Simulation summary

chalcopyrite AgAlSe2 (at 2 GPa) was studied in PBEsol, where its lowest optical phonon at the zone centre (negative if imaginary) equals 13.22 cm⁻¹.